Simulation summary

[PET-MAD-S 1.6 (machine-learned potential)] Mg2AsP7 in P1, +2% biaxial strain in the (001) plane, other dimensions held: lowest zone-centre optic mode frequency (negative when imaginary) = 97.09 cm⁻¹
[r2SCAN] LiLa2Pt4Ge3 in P-4m2: principal EFG component Vzz at the Li site = 0.12 ×10²¹ V/m², ηQ(Li) = 0.00, magnitude of the Li quadrupole coupling constant = 0.112 MHz, highest zero-field quadrupole resonance frequency of the Li nuclei = 0.056 MHz, principal EFG component Vzz at the La site = -5.48 ×10²¹ V/m², ηQ(La) = 0.04
[r2SCAN] Ba3Ge4(010) in Immm, film thickness 7.5 Å: average nearest-neighbor distance = 2.883 Å, slab thickness d between the centres of the outermost atoms = 5.296 Å, shortest nearest-neighbor distance = 2.418 Å
[r2SCAN+U] weberite-type Ag2MgCrF7 in Imma: first-order pressure coefficient of the electronic gap = -12.5 meV/GPa, computed band gap volume deformation potential = 1.02 eV, computed rate of change of the minimum vertical gap with the natural logarithm of volume = 0.89 eV, relative change in magnetic moment per unit volumetric strain, (dM/M)/(dV/V) = 0.04, modulus of hydrostatic compression = 81.7 GPa
[r2SCAN] Pd5BiTe in P4/mmm: mean atomic volume = 18.4 Å³/atom
[r2SCAN] CuAlTeS in I212121, (011) surface, ending in S over Al, from the bulk band edges: surface ionisation energy = 5.59 eV
[HSE06] PbFCl-type FNdS: optical dielectric constant = 5.11, refr. index = 2.26, Δn = 0.261, optical reflectivity at photon energies below Eg = 0.149, high-frequency polarizability α∞ = 7.45 Å³ per formula unit; vs observed: refractive index = 2.04 (tetragonal, PbFCl type, least principal value, immersion)
[r2SCAN+rVV10 with HSE06 band edges] CoGa(110)/Cu2ZnSiTe4(001) (remark: this method failed a lab check: a barrier's change between two metals on one substrate): φBn = 0.15 eV, φBp = 0.73 eV